- TlCdO2Cl in P-3m1: rev-vdW-DF2 unit cell volume 185.3 Å³, number of formula units Z 2
- Sr2FeMoO6 in I4/m, No. 87: r²SCAN+U unit cell volume (20 atoms) 247.2 Å³
- CdZnSnSe4 in I-4, No. 82: PBEsol+D3(BJ) volume of the unit cell 352.1 Å³, number of formula units Z 2, volume per atom 25.15 Å³
- GePbC2 in P3m1, No. 156: rev-vdW-DF2 conventional cell volume (Z = 1) 60.11 Å³
- CsI3 in R-3m, No. 166: DFT-LDA unit-cell volume (hexagonal axes) 503.2 Å³, number of formula units Z 3
- K2YInO4 in P2/m, No. 10: r²SCAN+D3(BJ) cell volume (Z = 1) 120.5 Å³
- LaAg3Ga in Cm: HSE06 hybrid DFT cell volume V (10 atoms) 217.0 Å³
- ZrWS5 in P4/n: r²SCAN+rVV10 volume of the conventional unit cell (14 atoms) 338.4 Å³
- BiTe in Fm-3m, No. 225: OFR2 unit-cell volume (Z = 4) 262.0 Å³
- PbNi2Br6 in P-31m, No. 162: r²SCAN+rVV10 conventional cell volume 249.9 Å³, number of formula units Z 1, volume per atom 27.77 Å³
- In3Ag2Co2Sb3 in P3m1, No. 156: HSEsol+SOC unit cell volume (Z = 1) 203.9 Å³
- KAl(CO3)2 in R-3c: r2SCAN meta-GGA unit cell volume (hexagonal axes) 682.8 Å³, number of atoms in the cell 60
- ε-Cu3Sn in Pmmn: DFT (PBEsol) cell volume (Z = 2) 110.6 Å³
- ThRh2 in P63/mmc: r2SCAN meta-GGA unit cell volume 113.6 Å³, number of atoms in the cell 6
- Zr2N2Se in P63/mmc: PET-OMAD-S (machine-learned potential) unit-cell volume 149.5 Å³, number of formula units Z 2, volume per atom 14.95 Å³
- Cd2VCl6 in R-3: DFT (PBE) cell volume V (hexagonal axes) 769.0 Å³, number of atoms in the cell 27, volume per atom 28.48 Å³
- PdTl2H4 in I4/mmm, No. 139: r²SCAN+rVV10 cell volume V 209.2 Å³, number of atoms in the cell 14, volume per atom 14.94 Å³
- GaTaO4 in Cmmm, No. 65: revTPSS unit cell volume 132.9 Å³, number of atoms in the cell 12
- CoNiIn3 in C222, No. 21: DFT-LDA unit cell volume 1007 Å³, number of atoms in the cell 60, volume per atom 16.78 Å³
- Ti3Nb2Ni9In5 in C2, No. 5: r2SCAN meta-GGA cell volume V (Z = 2) 559.4 Å³, volume per atom 14.72 Å³
- Hf2Zr4CoIn2 in Amm2, No. 38: DFT (PBEsol) unit-cell volume (18 atoms) 369.6 Å³
- Li8TaNb7O24 in R3, No. 146: HSE06 hybrid DFT unit-cell volume (hexagonal axes) 1262 Å³, number of formula units Z 3, volume per atom 10.52 Å³
- ScZrAl6 in Fm-3m: r2SCAN meta-GGA volume of the conventional unit cell 544.6 Å³, number of formula units Z 4, volume per atom 17.02 Å³
- Fe10Al6B in P-31m, No. 162: r2SCAN meta-GGA unit cell volume (17 atoms) 207.4 Å³